{"formula": "tetragonal ordered Mg0.2Cd0.8Ag", "sg": "P4/mmm, No. 123", "xc": "PBEsol", "conventional cell volume [Å³]": 180.4, "number of atoms in the cell": 10}
{"formula": "hexagonal Rh3Co2Ru7", "sg": "P-62m, No. 189", "xc": "PBEsol", "unit cell volume (12 atoms) [Å³]": 154.4}